Simulation summary

francium zinc nickel fluoride FrZnNiF<sub>6</sub> in Imma / r2SCAN+U shifted to the HSE06 gap / refractive index at 589 nm for light polarized along a: 1.79 / RI at 589 nm (along b): 1.65 / refractive index n in the crystallographic c direction at λ = 589 nm: 1.79
Sr<sub>2</sub>BN<sub>2</sub>F in Pnma, substitutional La on the Sr site, Wyckoff position 4c at (0.03, 0.25, 0.16), growth conditions giving the defect its lowest formation energy / r2SCAN with HSE06 band edges / energy of formation for net charge +1 with the electron chemical potential at the VBM: -2.22 eV
lanthanum palladium boride La<sub>3</sub>Pd<sub>13</sub>B<sub>2</sub> in P6/mmm / r2SCAN / worst-axis ρ<sub>0λ</sub>: 26.1 ×10⁻¹⁶ Ω m²
Ga<sub>2</sub>GeSe<sub>4</sub> in Cccm / HSE06 / theoretical band gap E<sub>g</sub>: 2.06 eV
LuInO3 in P63cm / r2SCAN + spin-orbit coupling / valence-band spin splitting: 0.00 meV / spin-orbit-induced spin splitting in the conduction band: 0.00 meV
LiPtTeO<sub>6</sub> in P-31c / r2SCAN / mean atomic volume: 11.6 Å³/atom
Hf2CN4 in P-3m1, +3% biaxial strain in the (0001) plane / LDA / energy relative to the unstrained structure: 19.80 meV/atom / direction-averaged in-plane stress σ<sub>ip</sub> (positive for tension): 9.027 GPa
MoSe<sub>2</sub>(0001) (P6<sub>3</sub>/mmc) on a Nd<sub>2</sub>O<sub>2</sub>Se(0001) (P-3m1) substrate / r2SCAN+rVV10 / W<sub>sep</sub>: 0.37 J/m² / minimum atom–atom distance between film and substrate: 3.17 Å / interfacial dipole energy: 0.15 eV